First-principles data

Crystal; Space group; Method; σ_SH (r2SCAN, spin ∥ spin current) [ħ/e S/cm]; r2SCAN SHC [ħ/e S/cm]
Ru5Nb; Cmmm; r2SCAN, intrinsic part, bands filled at 300 K; 157; 189
Bi8Sb; P-3m1; r2SCAN, intrinsic part, bands filled at 300 K; 208; 25